{"compound": "LaCmBr3Cl3", "space_group": "P-6", "system": "+3% [11-20] uniaxial strain", "method": "optB86b-vdW+U", "magnetic moment [μB per atom]": 0.88}
{"compound": "Ti3Ta2Mn3", "space_group": "Immm", "method": "r2SCAN", "magnetic moment [μB per atom]": 0.42}